Simulation summary

Task: estimate the r²SCAN result for Mg3MnAu6 (P21/m).
Answer: unit cell volume 345.8 Å³ and number of formula units Z 2

Q: What does GGA-PBEsol give for trigonal Mn3Co6Ga2Sn (P-3m1)?
A: The volume of the unit cell (Z = 1) is 140.8 Å³.

Q: What does r2SCAN+D4 give for rhombohedral Ac2GeI2 (R-3m)?
A: The unit cell volume (hexagonal axes, Z = 3) is 618.6 Å³ and the volume per atom is 41.24 Å³.

Q: What does Stillinger-Weber (force field) give for monoclinic Hg2Zn8S2Te7Se (C2)?
A: The unit cell volume is 1077 Å³ and the number of formula units Z is 2.